DFT results

Within r²SCAN+rVV10, tetragonal hydrogen sulfide in I41/acd is found to have an E(VB) − E(VB−1) of 0.00 eV.
triclinic C6H12N6O10Zn in P-1 was studied in r²SCAN+rVV10, where its E(VB) − E(VB−1) equals 0.15 eV.
Li3ScF6 in P-3c1 was studied in DFT-r2SCAN, where its E(VB) − E(VB−1) equals 0.00 eV.
monoclinic Ga2Te2Se in Cc was studied in r²SCAN+rVV10, where its E(VB) − E(VB−1) equals 0.56 eV.
rhombohedral C21H21OP in R3 was studied in r²SCAN+rVV10, where its E(VB) − E(VB−1) equals 0.00 eV.
orthorhombic HgZn3S4 in Pmn21 was studied in DFT-r2SCAN, where its E(VB) − E(VB−1) equals 0.00 eV.
orthorhombic C12H8INO2 in Fdd2 was studied in r²SCAN+rVV10, where its E(VB) − E(VB−1) equals 0.00 eV.
AuC3NH5Cl in P21/m was studied in r²SCAN+rVV10, where its E(VB) − E(VB−1) equals 0.51 eV.
Within r²SCAN+rVV10, monoclinic Cs3K2InCl6 in C2/m is found to have an E(VB) − E(VB−1) of 1.62 eV.
tetragonal CdBeBr4 in P-42c was studied in r²SCAN+rVV10, where its E(VB) − E(VB−1) equals 0.07 eV.
Within DFT-r2SCAN, tetragonal rubidium uranate in I4/mmm is found to have an E(VB) − E(VB−1) of 0.23 eV.
Within DFT-r2SCAN, InGaAl2S6 in C2/c is found to have an E(VB) − E(VB−1) of 0.04 eV.
Within r²SCAN+rVV10, Rb2TlGe2Cl7 in C2/m is found to have an E(VB) − E(VB−1) of 0.45 eV.
Sr4PSe2Cl in I4/mmm was studied in r²SCAN+rVV10, where its E(VB) − E(VB−1) equals 0.00 eV.
Hf2Se3S in P-3m1 was studied in r²SCAN+rVV10, where its E(VB) − E(VB−1) equals 0.00 eV.
YMg2MnH8 in P-3m1 was studied in DFT-r2SCAN, where its E(VB) − E(VB−1) equals 0.01 eV.
Within r²SCAN+rVV10, trigonal SrCaCdBr6 in P-31c is found to have an E(VB) − E(VB−1) of 0.00 eV.
tetragonal AcPaSi2O8 in I-4m2 was studied in DFT-r2SCAN, where its E(VB) − E(VB−1) equals 0.00 eV.
Within r²SCAN+rVV10, orthorhombic Sr2ZnZrSe5 in Cmc21 is found to have an E(VB) − E(VB−1) of 0.00 eV.
monoclinic LiAlTeSe in Cc was studied in r²SCAN+rVV10, where its E(VB) − E(VB−1) equals 0.22 eV.
monoclinic C7H9NOS in P21/c was studied in r²SCAN+rVV10, where its E(VB) − E(VB−1) equals 0.00 eV.
Within r²SCAN+rVV10, triclinic C14H16AlNS2 in P-1 is found to have an E(VB) − E(VB−1) of 0.00 eV.
orthorhombic Cs2NaInBi2 in Ibam was studied in r²SCAN+rVV10, where its E(VB) − E(VB−1) equals 0.06 eV.
trigonal RbNaPbCl6 in P312 was studied in r²SCAN+rVV10, where its E(VB) − E(VB−1) equals 0.00 eV.
RbHgSbCl6 in P312 was studied in r²SCAN+rVV10, where its E(VB) − E(VB−1) equals 0.73 eV.
rhombohedral Cu3TaTeSe3 in R3m was studied in DFT-r2SCAN, where its E(VB) − E(VB−1) equals 0.00 eV.
Fr2NaScI6 in Fm-3m was studied in r²SCAN+rVV10, where its E(VB) − E(VB−1) equals 0.00 eV.
Within DFT-r2SCAN, Cd4ZnO5 in R3m is found to have an E(VB) − E(VB−1) of 0.00 eV.
Within DFT-r2SCAN, tetragonal BiPtScO6 in P42nm is found to have an E(VB) − E(VB−1) of 0.00 eV.
orthorhombic BaSrSn in Pnma was studied in DFT-r2SCAN, where its E(VB) − E(VB−1) equals 0.14 eV.
Within r²SCAN+rVV10, monoclinic C10H9ClN2O4 in P21 is found to have an E(VB) − E(VB−1) of 0.00 eV.
Within DFT-r2SCAN, tetragonal AgScCr2O8 in I-4m2 is found to have an E(VB) − E(VB−1) of 0.59 eV.